Simulation summary

## TlBiS2 (R-3m, no. 166)
r2SCAN results
unit cell volume (hexagonal axes): 328.2 Å³
number of formula units Z: 3

## W4RhAl5 (P4/m, no. 83)
r2SCAN+SOC results
unit cell volume: 148.2 Å³
number of atoms in the cell: 10
volume per atom: 14.82 Å³

## Sc4Ir2PtZn (R-3m, no. 166)
r2SCAN results
unit cell volume (hexagonal axes): 412.8 Å³
number of formula units Z: 3

## Sn2CGe (Pmn21)
MACE-MPA-0 (machine-learned potential) results
unit cell volume: 176.4 Å³
number of formula units Z: 2
volume per atom: 22.05 Å³

## TiTaO4 (R-3m, no. 166)
r2SCAN+rVV10 results
unit cell volume (hexagonal axes, 18 atoms): 178.6 Å³

## HgInGaTe4 (I-4)
PET-OMat-S (machine-learned potential) results
unit cell volume (Z = 2): 494.6 Å³
volume per atom: 35.33 Å³

## Pb4SeS2Te (C2/m, no. 12)
PBEsol results
unit cell volume: 450.4 Å³
number of formula units Z: 2
volume per atom: 28.15 Å³

## PbSi9 (I-4m2, no. 119)
LDA results
unit cell volume (Z = 2): 418.9 Å³

## CaLuTa2N4 (Pnnm, no. 58)
r2SCAN results
unit cell volume: 187.0 Å³
number of formula units Z: 2

## Ge7Si (P-43m)
r2SCAN results
unit cell volume (8 atoms): 179.5 Å³

## Ti2NbV2Fe (C2/m, no. 12)
PBEsol results
unit cell volume (Z = 2): 175.8 Å³

## CdNi3O4 (Pm-3n, no. 223)
OFR2 results
unit cell volume (16 atoms): 157.7 Å³

## fluorite-type SnO2 (Fm-3m)
HSE06 results
unit cell volume: 128.6 Å³
number of atoms in the cell: 12

## 1T-TiTe2 (P-3m1)
PBE results
unit cell volume: 85.80 Å³
number of atoms in the cell: 3

## ZrNb2N3 (P-6m2, no. 187)
WC results
unit cell volume (Z = 2): 131.9 Å³
volume per atom: 10.99 Å³

## CaLa3Au2Si2 (P1, no. 1)
PBEsol results
unit cell volume: 410.9 Å³
number of atoms in the cell: 16